At the DFT-r2SCAN level, Mg$_{2}$RuGa (P6$_{3}$/mmc, hexagonal) shows an E above hull of 22 meV atom⁻¹, a cohesive energy E$_{c}$ of 3.35 eV atom⁻¹, a Fermi-level density of states of 0.47 per eV per atom, a band value of the electronic specific heat coefficient of 4.40 mJ/(mol K²) and a crystal density of 5.20 g/cm³. According to DFT-r2SCAN, LaPd$_{2}$Ge$_{3}$ (I4/mmm, tetragonal) has an E above hull of 64 meV atom⁻¹, a cohesive energy E$_{c}$ of 4.65 eV atom⁻¹, a Fermi-level density of states of 0.47 per eV per atom, a band value of the electronic specific heat coefficient of 6.60 mJ/(mol K²) and a crystal density of 7.98 g/cm³. At the PBEsol+DMFT level, SrMoNiP2 (I-4m2) shows an electronic specific heat coefficient C$_{el}$/T of 5.405 mJ/(mol K²). At the DFT-PBEsol level, SrCuAs (P6$_{3}$/mmc, hexagonal) shows a softest optical mode frequency at q = 0 (negative if unstable) of 82.93 cm⁻¹, a mean linear expansion coefficient α at 300 K of 14.06 ppm/K, a Gruneisen gamma at 300 K of 1.438, an isobaric heat capacity C$_{p}$ at T = 300 K of 73.53 J/(mol K) and an absolute entropy at 298.15 K of 113.37 J/(mol K).